Computed values

Formula	Space group	expt.	Method	Result
K₂Na₂Gd₄Nb₂O₁₃	C2/c, monoclinic	-	HSE06	ε_inf 3.38; optical index n 1.84; birefringence 0.036; optical reflectivity at photon energies below E_g 0.087; electronic polarisability 35.7 Å³ per formula unit
C₁₃H₁₆FN₅O₂S₂	P1̄, triclinic	-	r²SCAN + spin-orbit coupling	hole-band spin splitting 0.00 meV; VB spin-splitting coefficient α 0.00 eV Å; conduction band spin-splitting energy 0.00 meV; spin-splitting parameter α of the conduction band 0.00 eV Å
Ba₂CaSeO₆	Fm3̄m, cubic	-	HSE06	calculated band gap E_g 4.26 eV
AgP₃O₉	C222₁, orthorhombic	-	r2SCAN	closest P–O contact distance 1.48 Å; closest Ag–O contact distance 2.16 Å
BaCu₃O₄	Cmmm, orthorhombic	-	r²SCAN shifted to the HSE06 gap	real part of the refractive index for E ∥ a at 589 nm 2.69; refractive index along the b axis at 589 nm 2.57; c-axis refractive index at 589 nm 1.82
Cs₂Cu₂PuO₆	R3̄m, rhombohedral	-	HSE06	calculated band gap E_g 1.58 eV
F4̄3m BeTe (110) on top of I4̄2d AgGaTe₂ (101)	-	-	r²SCAN+rVV10 with HSE06 band edges	VBO (BeTe − AgGaTe₂) -0.27 eV; CBO (BeTe − AgGaTe₂) 1.05 eV
Sc₃AuZn₂	P4/mmm, tetragonal	-	r2SCAN	G 49.0 GPa; Young's modulus (Y) 125 GPa; lateral contraction ratio ν 0.27; mass per unit volume 6.83 g/cc; bulk modulus 91.4 GPa; elastic anisotropy index Aᵁ 0.93
Y₄Ru₃	I4̄3m, cubic	-	r2SCAN	ω_p 4.52 eV; Fermi-surface rms average of v_F 6.03 ×10⁵ m/s; λ × ρ_0 15.2 ×10⁻¹⁶ Ω m²
Sr₃Mg₂In₃	Immm, orthorhombic	-	r2SCAN	reflectance at 450 nm 58 %; reflectance at 550 nm 61 %; reflectance at 633 nm 62 %; reflectance at 650 nm 61 %
F4̄3m SiC (110) on top of Fd3̄m Si (110)	-	the interface of Si with SiC (amorphous): valence band offset 0.6 eV (in size, film, both layers hydrogenated amorphous, stoichiometric SiC, approximate, XPS)	r²SCAN+rVV10 with HSE06 band edges	VBO (SiC − Si) -1.44 eV; CBO (SiC − Si) -0.329 eV
Tl2VBr4	Pbam	-	r²SCAN+U+rVV10	density of states effective mass for electrons 0.41 m_e; N_c at 300 K 6.6e+18 cm^-3; energy of the next same-spin conduction band above the lowest conduction band 0.20 eV; energy offset to the CBM of the other spin channel 0.08 eV; effective mass of holes 2.4 m_e; hole density-of-states effective mass 1.7 m_e